DFT results

Tl2HgPaBr6 in P1 / r2SCAN+rVV10 / magnetic moment on the protactinium atom 0.96 μ_B
Hf3Co2Cu in P4/mmm / DFT (r2SCAN) / magnetic moment on the cobalt atom 1.46 μ_B / magnetic moment on the copper atom -0.08 μ_B